Simulation summary

- O4 Se1 Sr1 (P2<sub>1</sub>/c): r²SCAN m<sub>h</sub>* (10° from c*) 7.0 m_e, hole mass along the b-axis 7.2 m_e, hole effective mass m<sub>h</sub>* at 10° from [100] 21 m_e
- B3 Cu1 Li3 O7 (P-1): r²SCAN m<sub>h</sub>* (2° from c) 14 m_e, effective hole mass along a direction 18 degrees from the crystallographic b axis 40 m_e
- TlMg2In2Cl7 (C2/m): r2SCAN+rVV10 hole mass along the b-axis 0.96 m_e, effective hole mass parallel to a 1.2 m_e
- Y2BrCl2 (C2/m): r2SCAN+rVV10 effective hole mass parallel to a 2.3 m_e, hole mass along the b-axis 3.3 m_e
- Mn5 O16 Ti3 (Cm): r2SCAN+U m<sub>h</sub>* (6° from c) 7.2 m_e, hole mass along the b-axis 11 m_e, effective mass of holes at 6° to the bc-plane normal 16 m_e
- Cl3 H12 N5 O1 Os1 (I4mm): r2SCAN+rVV10 m<sub>h</sub> (∥ ab) 7.6 m_e, m<sub>h</sub>* (∥ c) 14 m_e
- Bi2 Ge1 S4 (R-3m): r2SCAN+rVV10 m<sub>h</sub> (∥ ab) 0.63 m_e, m<sub>h</sub>* (∥ c) 0.40 m_e
- Cr1 Lu2 Mg1 O6 (P-1): r2SCAN+U hole effective mass at 23° from [110] 3.7 m_e, hole effective mass at 22° from [101] 4.3 m_e, hole effective mass at 5° from [011] 38 m_e
- InAlN2 (Pmc21): r²SCAN effective hole mass parallel to a 0.44 m_e, m<sub>h</sub>* (∥ c) 3.2 m_e, hole mass along the b-axis 5.0 m_e
- Au1 Gd3 O6 (P-1): r²SCAN m<sub>h</sub>* (3° from c*) 1.8 m_e, hole mass along the b-axis 2.2 m_e, hole effective mass m<sub>h</sub>* at 3° from [100] 5.8 m_e
- Na4CoPd3O8 (C2/m): r2SCAN+U m<sub>h</sub>* (30° from c*) 1.7 m_e, hole mass along the b-axis 1.9 m_e, hole effective mass at 9° from [10−1] 20 m_e
- Cs2 Pd1 Pt2 S4 (Fmmm): r2SCAN+rVV10 m<sub>h</sub>* (∥ c) 1.3 m_e, effective hole mass parallel to a 1.6 m_e, hole mass along the b-axis 2.1 m_e